Simulation summary

DFT (r2SCAN) run on TcRuOs7C (space group P3m1) finished: unit cell volume = 131.4 Å³, number of atoms in the cell = 10, volume per atom = 13.14 Å³
DFT (r2SCAN) run on pyrope garnet Mg₃Al₂Si₃O₁₂ finished: unit cell volume (Z = 8) = 1496 Å³
HSE12s run on W₂B (space group I4/mcm, No. 140) finished: unit cell volume (Z = 4) = 145.6 Å³, volume per atom = 12.13 Å³
r2SCAN+rVV10 run on YBr₃(ClO₂)₂ (space group C2/m, No. 12) finished: unit cell volume = 476.0 Å³, number of formula units Z = 2
DFT (PBEsol) run on rock-salt YN (space group Fm-3m) finished: unit cell volume = 114.4 Å³, number of atoms in the cell = 8
hybrid DFT (HSE06) run on Y₃BO₆ (space group Pnma, No. 62) finished: unit cell volume = 521.2 Å³, number of formula units Z = 4, volume per atom = 13.03 Å³
DFT (PBEsol) run on Na₂Se (space group I4/mmm, No. 139) finished: unit cell volume = 155.5 Å³, number of formula units Z = 2, volume per atom = 25.91 Å³
DFT (r2SCAN) run on MoWGe₄ (space group Cmmm, No. 65) finished: unit cell volume = 180.6 Å³, number of formula units Z = 2
DFT (r2SCAN) run on PtAg₅ (space group Cm, No. 8) finished: unit cell volume = 202.3 Å³, number of atoms in the cell = 12, volume per atom = 16.86 Å³
DFT (r2SCAN) run on YOsGe₃ (space group I4mm, No. 107) finished: unit cell volume = 191.8 Å³, number of formula units Z = 2
SevenNet-0 (machine-learned potential) run on IrNi (space group R-3m, No. 166) finished: unit cell volume (hexagonal axes, 6 atoms) = 77.31 Å³
DFT (r2SCAN) run on TiCo₄Ge₃ (space group I4/mmm, No. 139) (remark: doubtful) finished: unit cell volume = 195.0 Å³, number of formula units Z = 2